Calculated properties

YAgSnTe3 (P2_1/m)
functional: r2SCAN+rVV10
5s orbital population per Te atom (occupied states): 1.8
Te 5s-band center vs. VBM (occupied states): -10.92 eV
5p orbital population per Te atom (occupied states): 4.5
Te 5p-band center vs. VBM (occupied states): -2.27 eV

MgTa2Rh3 (P4/mmm)
functional: r²SCAN
interband imaginary permittivity ε″ at 0.5 eV: 113
interband imaginary permittivity ε″ at 0.75 eV: 48
interband imaginary permittivity ε″ at 1 eV: 33
interband imaginary permittivity ε″ at 1.25 eV: 23
interband imaginary permittivity ε″ at 1.5 eV: 24
interband imaginary permittivity ε″ at 2 eV: 22

C8H12Ag2FeN4O2S2 (P2_1/c)
functional: r2SCAN+rVV10
density-of-states mass m_d* for holes: 12 m0
effective density of states in the valence band at 300 K: 9.9e+20 cm⁻³
energy offset between the first and second valence bands: 0.00 eV

FeGa2Se4 (I-4)
functional: r²SCAN
main component V_zz of the EFG tensor at Fe: -14.4 ×10²¹ V/m²
EFG asymmetry parameter η at the Fe site: 0.51
main component V_zz of the EFG tensor at Se: -20.7 ×10²¹ V/m²
EFG asymmetry parameter η at the Se site: 0.63

BaPbO2 (P21/c)
functional: r²SCAN
m_h at 2° to [100]: 0.37 m0
hole effective mass along the b axis: 1.1 m0
hole effective mass at 2° from the normal to the ab plane: 3.3 m0

TaNb4Fe (C2/m)
functional: GGA-PBEsol
calculated band-gap energy: 0.00 eV

P42/mnm MgF2(100) on I-4 InPS4(100), fit 2
functional: r2SCAN+rVV10 with HSE06 band edges
valence band step from InPS4 to MgF2: -4.06 eV
conduction band step from InPS4 to MgF2: 2.10 eV

Mg6NbO8 (Cmmm)
functional: r2SCAN with independent particles and G0W0's gap, at 589 nm
Δn at 589 nm (for hν < direct E_g): 0.272
sub-direct-gap refractive index n(589 nm): 1.87

Hg2P3Cl (C2/c)
functional: HSE06 + spin-orbit coupling
intrinsic electrical conductivity divided by the relaxation time at 900 K: 0.00014 ×10¹⁸ per Ω m s

Rb3Sc3HfSe8 (R-3m)
functional: r2SCAN+rVV10
phonon contribution to the Helmholtz free energy (T = 50 K): 25 meV atom⁻¹
phonon contribution to the Helmholtz free energy (T = 100 K): 20 meV atom⁻¹
phonon contribution to the Helmholtz free energy (T = 200 K): -4 meV atom⁻¹
phonon contribution to the Helmholtz free energy (T = 298 K): -38 meV atom⁻¹
phonon contribution to the Helmholtz free energy (T = 600 K): -188 meV atom⁻¹
phonon contribution to the Helmholtz free energy (T = 1000 K): -447 meV atom⁻¹

ilmenite-type MnSnO3 (R-3)
functional: r2SCAN+U
average on-site IFC (Mn): 126 N/m
average on-site IFC (Sn): 421 N/m
average on-site IFC (O): 196 N/m

PtAs2(100) grown on AlInAs2(001) [zincblende (100)]
functional: r2SCAN+rVV10
W_sep: 1.17 J m⁻²
shortest distance across the interface: 2.48 Å
interface dipole (ID): 1.44 eV

scheelite LuNbO4, point defect Cl(O), under the most favorable growth conditions for the defect
functional: r2SCAN with HSE06 band edges
E_f(q = 0, E_F = E_VBM): 2.67 eV
E_f(q = -1, E_F = E_VBM): 6.99 eV

AcFePtO6 (P312)
functional: r2SCAN+U
hull distance: 108 meV atom⁻¹
calculated density: 7.81 g/cm^3
spin-orbit-corrected formation energy per atom: -1.774 eV atom⁻¹

Sr2PtAu (P4/mmm)
functional: r²SCAN
mean Bader basin volume V_Bader of Sr: 18.5 Å³
mean Bader basin volume V_Bader of Pt: 33.0 Å³
mean Bader basin volume V_Bader of Au: 34.1 Å³

chalcopyrite MgGeAs2
functional: r²SCAN
formation energy: -0.36 eV atom⁻¹